## MnNiSb<sub>2</sub> (P-3m1, #164)
r²SCAN results
unit cell volume: 77.24 Å³
number of formula units Z: 1

## PbCl<sub>2</sub>F (I4/mmm, #139)
r²SCAN results
unit cell volume: 518.5 Å³
number of formula units Z: 4

## Ti<sub>2</sub>Cr (Cmcm, #63)
HSE06 results
unit-cell volume: 180.8 Å³
number of formula units Z: 4

## Y<sub>2</sub>S<sub>3</sub> (R-3c, #167)
PBEsol results
volume of the unit cell (hexagonal axes): 738.5 Å³
number of formula units Z: 6
volume per atom: 24.62 Å³

## ScMn<sub>4</sub>P<sub>2</sub> (P4<sub>2</sub>/mnm, #136)
r²SCAN results
cell volume (Z = 2): 189.4 Å³
volume per atom: 13.53 Å³

## Pt2GeSi (P21/m)
PET-OMat-S (machine-learned potential) results
volume of the conventional unit cell: 128.8 Å³
number of formula units Z: 2

## In4BAs3Sb2 (R3m)
r²SCAN results
cell volume (hexagonal axes, 30 atoms): 833.6 Å³
volume per atom: 27.79 Å³

## TaGe (F-43m, #216)
PBE results
unit cell volume: 201.0 Å³
number of atoms in the cell: 8

## IrPb<sub>4</sub> (P4/nbm, #125)
PET-MAD-S 1.6 (machine-learned potential) results
unit-cell volume: 269.6 Å³
number of atoms in the cell: 10
volume per atom: 26.96 Å³

## CaCu2Si2 (I4/mmm)
r²SCAN results
unit-cell volume: 160.5 Å³
number of atoms in the cell: 10

## CaOs2P2 (I4/mmm)
r²SCAN results
unit cell volume (Z = 2): 162.3 Å³

## Pb4InTe5 (I4/mmm)
r2SCAN+rVV10 results
cell volume V: 669.2 Å³
number of atoms in the cell: 20

## ordered Sc<sub>4</sub>Al<sub>0.5</sub>In<sub>0.5</sub>SeS<sub>2</sub> (C2/m, #12)
r²SCAN results
cell volume: 632.7 Å³
number of atoms in the cell: 32
volume per atom: 19.77 Å³

## alpha-FeP<sub>4</sub>
BLYP results
cell volume V (Z = 6): 465.0 Å³

## rock-salt BaO (Fm-3m)
r²SCAN results
volume of the conventional unit cell (8 atoms): 170.4 Å³

## Zn<sub>2</sub>SnTe<sub>4</sub> (I-4, #82)
HSE06 results
cell volume V (14 atoms): 453.9 Å³

## Zr<sub>2</sub>B (C2/m, #12)
HISS results
cell volume V: 203.0 Å³
number of atoms in the cell: 12

## HgZn<sub>3</sub>Se<sub>3</sub>Te (R3m, #160)
mBEEF results
conventional cell volume (hexagonal axes): 626.2 Å³
number of formula units Z: 3

## RbCrSnSe<sub>4</sub> (Pm, #6)
r2SCAN+rVV10 results
unit cell volume: 202.2 Å³
number of formula units Z: 1

## Sr<sub>3</sub>Rh<sub>4</sub>Si<sub>4</sub> (I-43m, #217)
r²SCAN results
unit cell volume (Z = 2): 432.7 Å³
volume per atom: 19.67 Å³

## In<sub>3</sub>Al<sub>2</sub>As<sub>3</sub>Bi<sub>2</sub> (R3m, #160)
PBE+D3(BJ) results
conventional cell volume (hexagonal axes, 30 atoms): 907.8 Å³

## Rb<sub>5</sub>CrCl<sub>8</sub> (Cmmm, #65)
r2SCAN+U+rVV10 results
unit-cell volume: 1042 Å³
number of atoms in the cell: 28

## C<sub>15</sub>H<sub>18</sub>Br<sub>3</sub>ClO<sub>3</sub> (C2, #5)
r2SCAN+rVV10 results
volume of the unit cell (160 atoms): 1726 Å³
volume per atom: 10.79 Å³

## Mg3RhAg2 (P4/mmm)
r²SCAN results
conventional cell volume: 101.5 Å³
number of formula units Z: 1